DFT results

Crystal & Symmetry & Functional & Remark & Result \\
\hline
iron gallium vanadium oxide (Fe$_{2}$GaVO$_{6}$) & P1 & r²SCAN+U & the magnetic order is undecided & net magnetic moment 0.00 μB/formula unit \\
Ba2CrNbO6 & Fm-3m & r²SCAN-L & not the ground state & magnetic moment 3.0 μB per formula unit \\
TaFeB & P-62m & DFT-r2SCAN & - & total spin moment 0.3 μB per formula unit \\
Ir$_{2}$Ru$_{2}$EuBaGe$_{4}$ & C222 & DFT-r2SCAN & another spin order may be lower & total magnetic moment per formula unit 6.88 μB \\
beta-BeO & - & DFT-HSE06 & - & total magnetic moment 0.00 μB per formula unit \\
titanium iron phosphide (TiFe$_{2}$P$_{2}$) & P$\bar{3}$m1 & DFT-r2SCAN & - & net magnetic moment 0.00 μB/formula unit \\
Pd-Be compound PdBe$_{2}$ & P6$_{3}$/mmc & DFT-r2SCAN & - & magnetic moment 0.00 μB per formula unit \\
TiCu2Pt & P4/mmm & r²SCAN-L & another spin order may be lower & net magnetic moment 0.89 μB per formula unit \\
yttrium aluminum nitride (Y$_{6}$Al$_{2}$N) & Fm$\bar{3}$m & r²SCAN+rVV10 & - & net moment per formula unit 0.00 μB \\
titanium ruthenium sulfide (Ti$_{3}$RuS$_{6}$) & R$\bar{3}$ & DFT-r2SCAN & - & total spin moment 0.00 μB/formula unit \\
Ta-Nb-Co-Al compound TaNbCo$_{4}$Al$_{2}$ & P4/mmm & DFT-HSE06 & another spin order may be lower & net magnetic moment 4.0 μB per formula unit \\
ZrMo2O7 & P21/c & r²SCAN+rVV10 & the magnetic order is undecided & magnetic moment 0.15 μB/formula unit \\